Cs2CoMnS4 [No. 44]; r²SCAN; unit-cell volume 465.8 Å³; number of formula units Z 2
FePtCo6 [No. 123]; EAM (force field); conventional cell volume 92.01 Å³; number of formula units Z 1